compound	space group	theory	result
PuBaLiTe3	Cmcm, orthorhombic	r²SCAN+rVV10	maximum spin moment within an atomic sphere 4.96 μ_B
NaHg2F6	C2/m	r²SCAN+rVV10	maximum spin moment within an atomic sphere 0.11 μ_B
V12RhPt3	Pmmm	r2SCAN	maximum spin moment within an atomic sphere 0.85 μ_B
Re2Cs3OCl10	I4/mmm, tetragonal	r²SCAN+rVV10	maximum spin moment within an atomic sphere 1.02 μ_B
VNbBa2O6	I4/mmm, tetragonal	r²SCAN+U	maximum spin moment within an atomic sphere 1.49 μ_B
CeZnSn	P63/mmc	r2SCAN	maximum spin moment within an atomic sphere 1.09 μ_B; min E(other magnetic orders) − min E(altermagnetic orders) -1.8 meV per magnetic atom
NaUGeO5	C2/c	r²SCAN+U	maximum spin moment within an atomic sphere 0.90 μ_B; mean spin-splitting energy over the uppermost 1 eV of the occupied bands 0.000 eV; mean spin splitting ⟨ΔEs⟩ of the empty bands (lowest 1 eV) 0.028 eV; min E(other magnetic orders) − min E(altermagnetic orders) -0.2 meV per magnetic atom
NbFeRbSe3	P2_1/m, monoclinic	r2SCAN	maximum spin moment within an atomic sphere 2.91 μ_B
MnMg2N3	Cmc2_1, orthorhombic	r2SCAN	maximum spin moment within an atomic sphere 1.62 μ_B; min E(other magnetic orders) − min E(altermagnetic orders) -76 meV per magnetic atom
FeCrV6	Cmmm, orthorhombic	r2SCAN	maximum spin moment within an atomic sphere 1.61 μ_B
AgCdF6	P-1	r2SCAN	maximum spin moment within an atomic sphere 0.39 μ_B
BiTiZr2	P4/mmm, tetragonal	r2SCAN	maximum spin moment within an atomic sphere 1.55 μ_B